Be2GeO4 (P2_1/c, monoclinic), temperature: 300, bands: hse06, carriers: electrons, doping: 19 | strained cells' levels (r2SCAN, without spin-orbit coupling) | deformation potential constant E_1 for electrons 4.2 eV
LuAgCd2Te4 (I-42m), temperature: 300, bands: hse06, carriers: electrons, doping: 19 | strained cells' levels (r2SCAN, without spin-orbit coupling) | deformation potential constant E_1 for electrons 3.8 eV